With DFT-r2SCAN, we obtain for Ta4W5Mo4 (space group No. 12) a distance to the convex hull of 50 meV atom⁻¹, a cohesive energy per atom of 7.35 eV atom⁻¹, an electronic density of states at the Fermi level N(EF) of 0.42 per eV per atom, a γ_bare of 13.0 mJ/(mol K²), a density ρ of 15.83 g/cm3 and a formation enthalpy with spin-orbit coupling of -0.100 eV atom⁻¹.

With DFT-r2SCAN, we obtain for La2B3Br (space group No. 187) a distance to the convex hull of 2 meV atom⁻¹, a cohesive energy per atom of 5.59 eV atom⁻¹, an electronic density of states at the Fermi level N(EF) of 0.45 per eV per atom, a γ_bare of 6.42 mJ/(mol K²) and a density ρ of 5.67 g/cm3.

Calculations on Pd2CuAu4 (space group No. 12) with DFT-r2SCAN yield a distance to the convex hull of 12 meV atom⁻¹, a cohesive energy per atom of 3.79 eV atom⁻¹, an electronic density of states at the Fermi level N(EF) of 0.27 per eV per atom, a γ_bare of 4.55 mJ/(mol K²), a density ρ of 15.84 g/cm3 and a formation enthalpy with spin-orbit coupling of -0.111 eV atom⁻¹.

With DFT-r2SCAN, we obtain for Fe2Pt5Al (space group No. 55) a distance to the convex hull of 10 meV atom⁻¹, a cohesive energy per atom of 5.70 eV atom⁻¹, an electronic density of states at the Fermi level N(EF) of 0.44 per eV per atom, a γ_bare of 8.24 mJ/(mol K²), a density ρ of 16.02 g/cm3 and a formation enthalpy with spin-orbit coupling of -0.507 eV atom⁻¹.

Calculations on La10Sb3Se7 (space group No. 12) with r2SCAN+rVV10 yield a distance to the convex hull of 9 meV atom⁻¹, a cohesive energy per atom of 5.52 eV atom⁻¹, an electronic density of states at the Fermi level N(EF) of 0.50 per eV per atom, a γ_bare of 23.6 mJ/(mol K²), a density ρ of 6.36 g/cm3 and a formation enthalpy with spin-orbit coupling of -2.045 eV atom⁻¹.

Calculations on MoNiPt (space group No. 44) with DFT-r2SCAN yield a distance to the convex hull of 10 meV atom⁻¹, a cohesive energy per atom of 5.56 eV atom⁻¹, an electronic density of states at the Fermi level N(EF) of 0.64 per eV per atom, a γ_bare of 4.53 mJ/(mol K²), a density ρ of 14.17 g/cm3 and a formation enthalpy with spin-orbit coupling of -0.231 eV atom⁻¹.

Calculations on Cm2RuH6 (space group No. 225) with DFT-r2SCAN yield a distance to the convex hull of 30 meV atom⁻¹, a cohesive energy per atom of 3.61 eV atom⁻¹, an electronic density of states at the Fermi level N(EF) of 0.32 per eV per atom, a γ_bare of 0.89 ×10⁻⁴ k_B/K per atom, a density ρ of 10.46 g/cm3 and a M_tot of 14.97 μB per formula unit.

Calculations on Mg2Pd2Zn3 (space group C2/m) with DFT-r2SCAN yield a distance to the convex hull of 60 meV atom⁻¹, a cohesive energy per atom of 2.73 eV atom⁻¹, an electronic density of states at the Fermi level N(EF) of 0.35 per eV per atom, a γ_bare of 5.74 mJ/(mol K²) and a density ρ of 6.70 g/cm3.

Calculations on Sr2Ag4SnBi3 (space group P-4m2) with r2SCAN+rVV10 yield a distance to the convex hull of 58 meV atom⁻¹, a cohesive energy per atom of 3.14 eV atom⁻¹, an electronic density of states at the Fermi level N(EF) of 0.28 per eV per atom, a γ_bare of 6.7 mJ/(mol K²), a density ρ of 8.29 g/cm3 and a formation enthalpy with spin-orbit coupling of -0.357 eV atom⁻¹.

With DFT-r2SCAN, we obtain for Cr2Rh2C (space group No. 166) a distance to the convex hull of 90 meV atom⁻¹, a cohesive energy per atom of 5.12 eV atom⁻¹, an electronic density of states at the Fermi level N(EF) of 0.72 per eV per atom, a γ_bare of 8.45 mJ/(mol K²) and a density ρ of 9.43 g/cm3.

With DFT-r2SCAN, we obtain for Ba2Pd3AuIn4 (space group No. 115) a distance to the convex hull of 22 meV atom⁻¹, a cohesive energy per atom of 3.61 eV atom⁻¹, an electronic density of states at the Fermi level N(EF) of 0.53 per eV per atom, a γ_bare of 12.6 mJ/(mol K²), a density ρ of 8.25 g/cm3 and a formation enthalpy with spin-orbit coupling of -0.668 eV atom⁻¹.

Calculations on Ba2ZnGe2 (space group C2/m) with DFT-r2SCAN yield a distance to the convex hull of 73 meV atom⁻¹, a cohesive energy per atom of 3.23 eV atom⁻¹, an electronic density of states at the Fermi level N(EF) of 0.04 per eV per atom, a γ_bare of 0.45 mJ/(mol K²) and a density ρ of 5.68 g/cm3.

Calculations on LaNiGa6 (space group No. 123) with DFT-r2SCAN yield a distance to the convex hull of 0.0 meV atom⁻¹, a cohesive energy per atom of 3.72 eV atom⁻¹, an electronic density of states at the Fermi level N(EF) of 0.25 per eV per atom, a γ_bare of 4.80 mJ/(mol K²) and a density ρ of 7.12 g/cm3.

With r2SCAN+rVV10, we obtain for Cs3Ag2BaCl9 (space group No. 164) a distance to the convex hull of 82 meV atom⁻¹, a cohesive energy per atom of 3.29 eV atom⁻¹, an electronic density of states at the Fermi level N(EF) of 0.32 per eV per atom, a γ_bare of 11.4 mJ/(mol K²) and a density ρ of 3.85 g/cm3.

With DFT-r2SCAN, we obtain for Y8Co5 (space group P21/c) a distance to the convex hull of 42 meV atom⁻¹, a cohesive energy per atom of 4.40 eV atom⁻¹, an electronic density of states at the Fermi level N(EF) of 0.76 per eV per atom, a γ_bare of 23.3 mJ/(mol K²) and a density ρ of 5.38 g/cm3.

Calculations on NiGa2 (space group No. 139) with DFT-r2SCAN yield a distance to the convex hull of 30 meV atom⁻¹, a cohesive energy per atom of 3.78 eV atom⁻¹, an electronic density of states at the Fermi level N(EF) of 0.36 per eV per atom, a γ_bare of 2.52 mJ/(mol K²) and a density ρ of 7.40 g/cm3.

With DFT-r2SCAN, we obtain for MnFeZn4 (space group No. 123) a distance to the convex hull of 43 meV atom⁻¹, a cohesive energy per atom of 2.33 eV atom⁻¹, an electronic density of states at the Fermi level N(EF) of 0.52 per eV per atom, a γ_bare of 7.32 mJ/(mol K²) and a density ρ of 7.60 g/cm3.

Calculations on MgAg2Bi (space group No. 123) with DFT-r2SCAN yield a distance to the convex hull of 110 meV atom⁻¹, a cohesive energy per atom of 2.46 eV atom⁻¹, an electronic density of states at the Fermi level N(EF) of 0.21 per eV per atom, a γ_bare of 1.96 mJ/(mol K²), a density ρ of 8.75 g/cm3 and a formation enthalpy with spin-orbit coupling of -0.007 eV atom⁻¹.

Calculations on A15 Mo3Ga (space group No. 223) with DFT-r2SCAN yield a distance to the convex hull of 0.0 meV atom⁻¹, a cohesive energy per atom of 5.12 eV atom⁻¹, an electronic density of states at the Fermi level N(EF) of 0.44 per eV per atom, a γ_bare of 4.16 mJ/(mol K²) and a density ρ of 9.86 g/cm3.

With DFT-r2SCAN, we obtain for LaIr2Ga5 (space group No. 71) a distance to the convex hull of 54 meV atom⁻¹, a cohesive energy per atom of 4.70 eV atom⁻¹, an electronic density of states at the Fermi level N(EF) of 0.39 per eV per atom, a γ_bare of 7.36 mJ/(mol K²), a density ρ of 9.79 g/cm3 and a formation enthalpy with spin-orbit coupling of -0.644 eV atom⁻¹.

With DFT-r2SCAN, we obtain for Sr2CrPt4Ge3 (space group No. 115) a distance to the convex hull of 55 meV atom⁻¹, a cohesive energy per atom of 4.91 eV atom⁻¹, an electronic density of states at the Fermi level N(EF) of 0.43 per eV per atom, a γ_bare of 10.2 mJ/(mol K²), a density ρ of 10.4 g/cm3 and a formation enthalpy with spin-orbit coupling of -0.747 eV atom⁻¹.

Calculations on Cr4AuGaC2 (space group No. 187) with DFT-r2SCAN yield a distance to the convex hull of 48 meV atom⁻¹, a cohesive energy per atom of 4.47 eV atom⁻¹, an electronic density of states at the Fermi level N(EF) of 0.42 per eV per atom, a γ_bare of 7.84 mJ/(mol K²), a density ρ of 8.49 g/cm3 and a formation enthalpy with spin-orbit coupling of -0.048 eV atom⁻¹.

With DFT-r2SCAN, we obtain for Sr4ZnGa2 (space group I4/mmm) a distance to the convex hull of 86 meV atom⁻¹, a cohesive energy per atom of 2.31 eV atom⁻¹, an electronic density of states at the Fermi level N(EF) of 0.57 per eV per atom, a γ_bare of 9.45 mJ/(mol K²) and a density ρ of 3.94 g/cm3.

Calculations on Sr3Al2NbO9 (space group No. 164) with DFT-r2SCAN yield a distance to the convex hull of 36 meV atom⁻¹, a cohesive energy per atom of 6.12 eV atom⁻¹, an electronic density of states at the Fermi level N(EF) of 0.22 per eV per atom, a γ_bare of 7.7 mJ/(mol K²) and a density ρ of 5.31 g/cm3.